Simulation summary

| formula | symmetry | case | theory | result |
|---|---|---|---|---|
| lithium hydroxide (LiOH) | R3m | -4.5% uniaxial deformation along [0001], cell otherwise fixed | r2SCAN | static k value 7.4 |
| CsRbYF5 | C2221 | - | r2SCAN | magnetic moment 0.00 μ_B/atom |